| Compound | Space group | Case | Theory | Remark | Result |
|---|---|---|---|---|---|
| GaCaSrSi | Amm2, #38 | - | r2SCAN meta-GGA | - | silicon electric field gradient (V_zz) -1.86 ×10²¹ V/m²; electric field gradient asymmetry η at the silicon nucleus 0.31 |
| Ga₂NbTi | Amm2, #38 | - | r2SCAN meta-GGA | - | orbital-resolved DOS at E_F for Ti 3d (eV⁻¹ per Ti atom) 1.11; orbital-resolved DOS at E_F for Nb 4d (eV⁻¹ per Nb atom) 0.88; orbital-resolved DOS at E_F for Ga 4s (eV⁻¹ per Ga atom) 0.008; orbital-resolved DOS at E_F for Ga 4p (eV⁻¹ per Ga atom) 0.11 |
| Pb4MnSb6S14 | P21/c | - | r2SCAN meta-GGA | - | incompressibility 28 GPa |
| Tl3PO3S | P63 | - | r2SCAN+rVV10 | - | O 2p orbital occupancy per atom 4.9; occupied O 2p band center relative to the valence band maximum -3.39 eV; S 3p orbital occupancy per atom 4.5; occupied S 3p band center relative to the valence band maximum -1.80 eV |
| GaMgLa₂ | Cmcm, #63 | - | r2SCAN meta-GGA | metallic, and in good metals electrons carry most of the heat | B/G 1.86; v_l 3.85 km/s; speed of sound (transverse waves) 2.15 km/s; Debye velocity 2.40 km/s; θ_Debye 235 K; minimum lattice thermal conductivity 0.49 W m-1 K-1 |
| RuNiSi | P3m1 | Pt substituting for Ru (next to 5 Ni, 3 Ru and 6 Si), 16.7% Pt | DFT (PBEsol) | - | average DOS within approximately ±0.4 eV of the Fermi level 0.591 states/eV per atom |
| Sc₂O | I4₁/amd, #141 | - | HSE06 hybrid DFT | - | theoretical bandgap 0.00 eV |
| Ca6ZrO8 | Fm-3m | holes | r2SCAN+SOC | The holes are so heavy that they may hop rather than move in bands, which the calculation assumes | Seebeck coefficient at 600 K and a carrier concentration of 1e+18 cm⁻³ 854 μV K⁻¹; Seebeck coefficient at 600 K and a carrier concentration of 1e+19 cm⁻³ 656 μV K⁻¹; Seebeck coefficient at 600 K and a carrier concentration of 1e+20 cm⁻³ 457 μV K⁻¹; Seebeck coefficient at 600 K and a carrier concentration of 1e+21 cm⁻³ 259 μV K⁻¹ |
| RuCoLaBaO₆ | R3, #146 | - | r2SCAN+U | - | theoretical smallest valence-to-conduction band separation at the same k-point 1.32 eV |
| CrCu2ZnN | P4/mmm | -4.5% biaxial strain in the (001) plane | r2SCAN meta-GGA | - | net spin moment 0.61 Bohr magnetons per atom |
| CaZrTeO6 | P312 | S substituting for O, 1 in 18 | HSE06 hybrid DFT | - | theoretical width of the largest electronic gap close to E_F 3.277 eV; theoretical energy separation between the highest filled and lowest empty states 3.277 eV |
| CoIrOs₄Si₂ | P-4m2, #115 | - | r2SCAN meta-GGA | - | incompressibility 336 GPa |